Calculated properties

1. Nb3Mo [P4/mmm], (110) surface: the study of adsorption in HSE06 (starting from r2SCAN's structures) energy of oxygen adsorption with the Heyd–Scuseria–Ernzerhof (HSE06) functional -2.345 eV